Simulation summary

r2SCAN+rVV10 predicts that Zr(0001) on top of hexagonal MoS2(0001), lattice match 2 (remark: this method failed a lab check: work of separation) has a work of separation of 1.81 J/m².
r2SCAN+rVV10 predicts that PbS(100) on top of Tl2PtCl6(100) has a work of separation of 0.24 J/m², a shortest distance across of 3.38 Å and an interface dipole of -0.18 eV.
r2SCAN+rVV10 predicts that GaAs(100) on top of KTaO3(100), lattice match 2 has a work of separation of 0.777 J/m², a shortest distance across of 1.92 Å and an interface dipole of 2.97 eV.
r2SCAN+rVV10 predicts that hexagonal BN(0001) on top of cubic CdSe(110) has a work of separation of 0.23 J/m², a shortest distance across of 3.41 Å and an interface dipole of -0.22 eV.
r2SCAN+rVV10 gives R-3m KNdS2(10-14) on P63/mmc MoTe2(0001) a work of separation of 0.334 J/m², a shortest distance across of 3.65 Å and an interface dipole of -0.183 eV.
r2SCAN+rVV10 gives Pm-3m TiIr3(111) on P-31m SrSb2O6(11-20) (remark: this method failed a lab check: work of separation) a work of separation of 2.70 J/m².
r2SCAN+rVV10 predicts that R-3c GaF3(01-12) on R-3m CdCN2(01-12) has a work of separation of 0.798 J/m², a shortest distance across of 2.01 Å and an interface dipole of 2.76 eV.
r2SCAN+rVV10 predicts that Au(111) on top of Sc5Si3(0001) has a work of separation of 3.63 J/m², a shortest distance across of 2.46 Å and a contact potential of 2.72 eV.
r2SCAN+rVV10 gives ZrAl3(101) on top of Nb4N5(100) a work of separation of 2.56 J/m², a shortest distance across of 1.88 Å and a contact potential of -0.246 eV.
r2SCAN+rVV10 gives GaAs(110) on top of TiS3(001) a work of separation of 0.25 J/m², a shortest distance across of 3.41 Å and an interface dipole of -0.06 eV.
r2SCAN+rVV10 gives Mg2Ge(110) on top of CuAlS2(110), lattice match 2 a work of separation of 0.756 J/m², a shortest distance across of 2.37 Å and an interface dipole of -1.15 eV.
r2SCAN+rVV10 gives ZrO2(001) (baddeleyite type) with an Au(111) overlayer (remark: this method failed a lab check: a work of adhesion's change between two substrates) a work of separation of 0.82 J/m², a work of adhesion (at most twice the metal's surface energy) of 0.82 J/m² and a contact angle of 109 degrees.
r2SCAN+rVV10 gives GaP(110) on top of SiGe(110) a work of separation of 2.57 J/m², a shortest distance across of 2.28 Å and an interface dipole of -0.138 eV.
r2SCAN+rVV10 gives Ta3B2(100) on top of RuP2(001) (remark: this method failed a lab check: work of separation) a work of separation of 4.39 J/m².
r2SCAN+rVV10 predicts that P-3m1 SrMg2As2(0001) on Pnnm In4Te3(100) has a work of separation of 0.75 J/m², a shortest distance across of 2.66 Å and an interface dipole of -0.40 eV.
r2SCAN+rVV10 predicts that NbIr3(100) on top of TiTe2(0001) has a work of separation of 1.93 J/m², a shortest distance across of 2.56 Å and a contact potential of 0.0709 eV.
r2SCAN+rVV10 predicts that Fm-3m Pd(111) on R-3m Bi2Te3(0001) (remark: this method failed a lab check: work of separation) has a work of separation of 1.94 J/m².
r2SCAN+rVV10 gives SrHg(111) on top of CaMg2As2(0001) (remark: this method failed a lab check: work of separation) a work of separation of 0.863 J/m².
r2SCAN+rVV10 predicts that CrB4(101) on top of ErMg(110) has a work of separation of 3.21 J/m², a shortest distance across of 2.36 Å and a contact potential of 1.52 eV.
r2SCAN+rVV10 predicts that NbSe2(0001) on top of Pb(111) has a work of separation of 0.952 J/m², a shortest distance across of 2.96 Å and a contact potential of 2.13 eV.
r2SCAN+rVV10 predicts that rock salt-structured ZrN(001) with a Pb(001) overlayer has a work of separation of 1.21 J/m², a work of adhesion (at most twice the metal's surface energy) of 0.933 J/m², a contact angle of 0 degrees and a spacing of 2.95 Å.
r2SCAN+rVV10 gives P63/mmc NiSb(10-10) on Pnma TiSi(110), fit 2 a work of separation of 2.03 J/m², a shortest distance across of 2.35 Å and a contact potential of 0.277 eV.
r2SCAN+rVV10 gives MnO2(100) on top of NbBO4(110) a work of separation of 1.94 J/m², a shortest distance across of 1.81 Å and an interface dipole of 0.30 eV.
r2SCAN+rVV10 predicts that As2Te3(001) on top of InP(111)A, lattice match 3 has a work of separation of 0.800 J/m², a shortest distance across of 2.34 Å and an interface dipole of -0.180 eV.